Calculated properties

[r²SCAN+rVV10] K3Bi3HfSe8 (R-3m): lattice vibrational entropy at 50 K = 106 J/(mol K), lattice vibrational entropy at 100 K = 273 J/(mol K), lattice vibrational entropy at 200 K = 501 J/(mol K), lattice vibrational entropy at 298 K = 645 J/(mol K), lattice vibrational entropy at 600 K = 903 J/(mol K), lattice vibrational entropy at 1000 K = 1092 J/(mol K)
[r2SCAN] Ca2TaN3 (Cmc21): lattice vibrational entropy at 50 K = 7.8 J/(mol K), lattice vibrational entropy at 100 K = 29.4 J/(mol K), lattice vibrational entropy at 200 K = 78.6 J/(mol K), lattice vibrational entropy at 298 K = 120.0 J/(mol K), lattice vibrational entropy at 600 K = 209.4 J/(mol K), lattice vibrational entropy at 1000 K = 282.6 J/(mol K)
[r2SCAN] Re3As7 (Im-3m): lattice vibrational entropy at 50 K = 21 J/(mol K), lattice vibrational entropy at 100 K = 91 J/(mol K), lattice vibrational entropy at 200 K = 220 J/(mol K), lattice vibrational entropy at 298 K = 310 J/(mol K), lattice vibrational entropy at 600 K = 478 J/(mol K), lattice vibrational entropy at 1000 K = 604 J/(mol K) [measured: standard entropy = 336.81 J/(mol K) (single crystal, 298.15 K)]
[r2SCAN] LaRhSi (P213): lattice vibrational entropy at 50 K = 16.5 J/(mol K), lattice vibrational entropy at 100 K = 43.2 J/(mol K), lattice vibrational entropy at 200 K = 82.2 J/(mol K), lattice vibrational entropy at 298 K = 108.9 J/(mol K), lattice vibrational entropy at 600 K = 159.0 J/(mol K), lattice vibrational entropy at 1000 K = 196.8 J/(mol K)
[r²SCAN+U] BiFeSbO6 (P312): lattice vibrational entropy at 50 K = 12.6 J/(mol K), lattice vibrational entropy at 100 K = 45.9 J/(mol K), lattice vibrational entropy at 200 K = 119.7 J/(mol K), lattice vibrational entropy at 298 K = 183.6 J/(mol K), lattice vibrational entropy at 600 K = 321.3 J/(mol K), lattice vibrational entropy at 1000 K = 431.1 J/(mol K)
[r²SCAN+rVV10] K3Y2ScS6 (C2/m): lattice vibrational entropy at 50 K = 28 J/(mol K), lattice vibrational entropy at 100 K = 108 J/(mol K), lattice vibrational entropy at 200 K = 259 J/(mol K), lattice vibrational entropy at 298 K = 366 J/(mol K), lattice vibrational entropy at 600 K = 566 J/(mol K), lattice vibrational entropy at 1000 K = 718 J/(mol K)
[r2SCAN] AgMg2F5 (Cmcm): lattice vibrational entropy at 50 K = 18.4 J/(mol K), lattice vibrational entropy at 100 K = 55.2 J/(mol K), lattice vibrational entropy at 200 K = 131.2 J/(mol K), lattice vibrational entropy at 298 K = 193.6 J/(mol K), lattice vibrational entropy at 600 K = 320.8 J/(mol K), lattice vibrational entropy at 1000 K = 420.0 J/(mol K)
[r²SCAN+rVV10] C4H12O3P2 (C2/c): lattice vibrational entropy at 50 K = 27 J/(mol K), lattice vibrational entropy at 100 K = 76 J/(mol K), lattice vibrational entropy at 200 K = 166 J/(mol K), lattice vibrational entropy at 298 K = 239 J/(mol K), lattice vibrational entropy at 600 K = 426 J/(mol K), lattice vibrational entropy at 1000 K = 611 J/(mol K)
[r2SCAN] CuZnF4 (C2/c): lattice vibrational entropy at 50 K = 12.6 J/(mol K), lattice vibrational entropy at 100 K = 42.6 J/(mol K), lattice vibrational entropy at 200 K = 103.2 J/(mol K), lattice vibrational entropy at 298 K = 150.6 J/(mol K), lattice vibrational entropy at 600 K = 246.6 J/(mol K), lattice vibrational entropy at 1000 K = 321.0 J/(mol K)
[r2SCAN] ordered Mg0.75Zn0.25O (Pmmm): lattice vibrational entropy at 50 K = 0.6 J/(mol K), lattice vibrational entropy at 100 K = 4.6 J/(mol K), lattice vibrational entropy at 200 K = 18.0 J/(mol K), lattice vibrational entropy at 298 K = 31.6 J/(mol K), lattice vibrational entropy at 600 K = 61.6 J/(mol K), lattice vibrational entropy at 1000 K = 86.0 J/(mol K)
[r2SCAN] LiAlSiO4·H2O (Pna21): lattice vibrational entropy at 50 K = 8 J/(mol K), lattice vibrational entropy at 100 K = 31 J/(mol K), lattice vibrational entropy at 200 K = 85 J/(mol K), lattice vibrational entropy at 298 K = 136 J/(mol K), lattice vibrational entropy at 600 K = 258 J/(mol K), lattice vibrational entropy at 1000 K = 366 J/(mol K)
[r²SCAN+rVV10] SeO2 (P42/mbc): lattice vibrational entropy at 50 K = 7.2 J/(mol K), lattice vibrational entropy at 100 K = 20.4 J/(mol K), lattice vibrational entropy at 200 K = 45.9 J/(mol K), lattice vibrational entropy at 298 K = 66.6 J/(mol K), lattice vibrational entropy at 600 K = 110.7 J/(mol K), lattice vibrational entropy at 1000 K = 146.7 J/(mol K) [measured: standard entropy = 66.7 J/(mol K) (tetragonal, 298 K)]
[r2SCAN] Cu3TaSe2S2 (Cmm2): lattice vibrational entropy at 50 K = 34.4 J/(mol K), lattice vibrational entropy at 100 K = 96.8 J/(mol K), lattice vibrational entropy at 200 K = 200.0 J/(mol K), lattice vibrational entropy at 298 K = 271.2 J/(mol K), lattice vibrational entropy at 600 K = 404.8 J/(mol K), lattice vibrational entropy at 1000 K = 505.6 J/(mol K)
[r2SCAN] LiBaB3S6 (Cc): lattice vibrational entropy at 50 K = 42 J/(mol K), lattice vibrational entropy at 100 K = 102 J/(mol K), lattice vibrational entropy at 200 K = 204 J/(mol K), lattice vibrational entropy at 298 K = 282 J/(mol K), lattice vibrational entropy at 600 K = 444 J/(mol K), lattice vibrational entropy at 1000 K = 576 J/(mol K)
[r²SCAN+rVV10] Cs2Ge2S5 (C2/c): lattice vibrational entropy at 50 K = 64.8 J/(mol K), lattice vibrational entropy at 100 K = 143.1 J/(mol K), lattice vibrational entropy at 200 K = 255.6 J/(mol K), lattice vibrational entropy at 298 K = 333.9 J/(mol K), lattice vibrational entropy at 600 K = 483.3 J/(mol K), lattice vibrational entropy at 1000 K = 595.8 J/(mol K)
[r²SCAN+U] dicesium uranium hexabromide (Cs2UBr6) (Fm-3m): lattice vibrational entropy at 50 K = 147.6 J/(mol K), lattice vibrational entropy at 100 K = 270.0 J/(mol K), lattice vibrational entropy at 200 K = 414.0 J/(mol K), lattice vibrational entropy at 298 K = 501.3 J/(mol K), lattice vibrational entropy at 600 K = 657.0 J/(mol K), lattice vibrational entropy at 1000 K = 771.3 J/(mol K)
[r²SCAN+U] HfVSi2O7 (C2): lattice vibrational entropy at 50 K = 9 J/(mol K), lattice vibrational entropy at 100 K = 40 J/(mol K), lattice vibrational entropy at 200 K = 111 J/(mol K), lattice vibrational entropy at 298 K = 176 J/(mol K), lattice vibrational entropy at 600 K = 327 J/(mol K), lattice vibrational entropy at 1000 K = 455 J/(mol K)
[r2SCAN] CaGa2As2O7 (R32): lattice vibrational entropy at 50 K = 28 J/(mol K), lattice vibrational entropy at 100 K = 82 J/(mol K), lattice vibrational entropy at 200 K = 184 J/(mol K), lattice vibrational entropy at 298 K = 266 J/(mol K), lattice vibrational entropy at 600 K = 445 J/(mol K), lattice vibrational entropy at 1000 K = 590 J/(mol K)
[r2SCAN] ZnInON (Pmc21): lattice vibrational entropy at 50 K = 8.4 J/(mol K), lattice vibrational entropy at 100 K = 28.0 J/(mol K), lattice vibrational entropy at 200 K = 64.0 J/(mol K), lattice vibrational entropy at 298 K = 93.2 J/(mol K), lattice vibrational entropy at 600 K = 154.8 J/(mol K), lattice vibrational entropy at 1000 K = 203.6 J/(mol K)
[r2SCAN] GdBO3 (C2/c): lattice vibrational entropy at 50 K = 4.5 J/(mol K), lattice vibrational entropy at 100 K = 18.0 J/(mol K), lattice vibrational entropy at 200 K = 48.5 J/(mol K), lattice vibrational entropy at 298 K = 76.5 J/(mol K), lattice vibrational entropy at 600 K = 142.5 J/(mol K), lattice vibrational entropy at 1000 K = 200.5 J/(mol K)
[r2SCAN] Mg2GeSiN4 (Pmn21): lattice vibrational entropy at 50 K = 2.4 J/(mol K), lattice vibrational entropy at 100 K = 14.4 J/(mol K), lattice vibrational entropy at 200 K = 55.2 J/(mol K), lattice vibrational entropy at 298 K = 98.4 J/(mol K), lattice vibrational entropy at 600 K = 206.4 J/(mol K), lattice vibrational entropy at 1000 K = 300.0 J/(mol K)
[r²SCAN+rVV10] ammonium tetraborohydridoaluminate (NH4Al(BH4)4) (Fddd): lattice vibrational entropy at 50 K = 23 J/(mol K), lattice vibrational entropy at 100 K = 70 J/(mol K), lattice vibrational entropy at 200 K = 164 J/(mol K), lattice vibrational entropy at 298 K = 247 J/(mol K), lattice vibrational entropy at 600 K = 458 J/(mol K), lattice vibrational entropy at 1000 K = 676 J/(mol K)
[r2SCAN] silver vanadium trioxide (AgVO3) (P21/m): lattice vibrational entropy at 50 K = 17.0 J/(mol K), lattice vibrational entropy at 100 K = 44.0 J/(mol K), lattice vibrational entropy at 200 K = 89.5 J/(mol K), lattice vibrational entropy at 298 K = 125.0 J/(mol K), lattice vibrational entropy at 600 K = 199.5 J/(mol K), lattice vibrational entropy at 1000 K = 260.0 J/(mol K)
[r2SCAN] C14 Laves phase ThTc2: lattice vibrational entropy at 50 K = 17.7 J/(mol K), lattice vibrational entropy at 100 K = 48.3 J/(mol K), lattice vibrational entropy at 200 K = 92.1 J/(mol K), lattice vibrational entropy at 298 K = 120.3 J/(mol K), lattice vibrational entropy at 600 K = 171.6 J/(mol K), lattice vibrational entropy at 1000 K = 209.7 J/(mol K)